tetragonal O4SbY (#141); DFT (r2SCAN); unit cell volume (Z = 4): 352.7 Å³
tetragonal Br6CsLiPb2 (#123); PET-OMAD-S (machine-learned potential); unit cell volume: 399.8 Å³; number of formula units Z: 1
monoclinic Nb2PdS6 (#12); r2SCAN+D3(BJ); unit cell volume (18 atoms): 345.6 Å³
BaNpO3 (Pnma); DFT (r2SCAN); volume of the unit cell (Z = 4): 341.0 Å³
hexagonal Mg3Pd2RhY3 (#189); DFT (r2SCAN); cell volume V (9 atoms): 192.2 Å³
monoclinic ClLiO2 (#15); PBEsol+D3; unit cell volume: 180.7 Å³; number of formula units Z: 4
triclinic Cu2Fe3O24P6Sn (#1); r2SCAN+U; volume of the unit cell (Z = 1): 435.6 Å³
TlBiSeI2 (P21/m); r2SCAN+rVV10; unit cell volume: 375.3 Å³; number of formula units Z: 2
MoSi2-type AlAu2; hybrid DFT (HSE06); volume of the conventional unit cell (Z = 2): 98.46 Å³
Be2Sn2P3Sb (C2); hybrid DFT (HSE06); volume of the conventional unit cell: 343.5 Å³; number of formula units Z: 2
tetragonal Mo3Nb (#123); DFT-LDA; unit cell volume (4 atoms): 61.76 Å³; volume per atom: 15.44 Å³
monoclinic KO7P2V (#14); r2SCAN+U; conventional cell volume: 584.8 Å³; number of formula units Z: 4; volume per atom: 13.29 Å³